According to r²SCAN+U, titanium oxide (Ti9O11) (P1, #1) has a crystallographic density Dx of 4.60 g/cc. According to DFT-r2SCAN, Ca2CoNi2Rh (C2/m) has a crystallographic density Dx of 6.24 g/cc, a decomposition energy (negative if stable) of 52 meV atom⁻¹, an E_coh of 4.11 eV atom⁻¹ and a density of states at the Fermi energy of 0.64 per eV per atom. According to r²SCAN+rVV10, Ca6N (P-3m1) has a crystallographic density Dx of 1.80 g/cc, a decomposition energy (negative if stable) of 32 meV atom⁻¹, an E_coh of 2.95 eV atom⁻¹ and a density of states at the Fermi energy of 0.52 per eV per atom. According to DFT-r2SCAN, EuPtTlSn intermetallic (Cmc2_1, #36) has a crystallographic density Dx of 11.44 g/cc, a decomposition energy (negative if stable) of 72 meV atom⁻¹, an E_coh of 3.99 eV atom⁻¹ and a density of states at the Fermi energy of 0.53 per eV per atom.